Calculated properties

Within r2SCAN with independent particles and HSE06's gap, at 589 nm, orthorhombic TiCaO$_{3}$ is found to have a birefringence at 589 nm, if that lies below the direct gap of 0.006 and a refractive index at 589 nm, if that lies below the direct gap of 2.32.